Computed values

monoclinic Al2 Mn1 S2 Se2 (space group C2), (010) surface, half a layer of Al termination above 2 Se, from the bulk band edges
functional: r2SCAN
surface electron affinity: 4.8 eV